DFT results

At the MACE-MPA-0 (machine-learned potential) level, NiCoCr$_6$V$_2$Nb$_2$ [P2/m, no. 10] shows a conventional cell volume of 156.1 Å³ and a number of formula units Z of 1.

According to AM05, rock-salt SrSe [Fm-3m] has a cell volume (8 atoms) of 241.6 Å³ and a volume per atom of 30.20 Å³.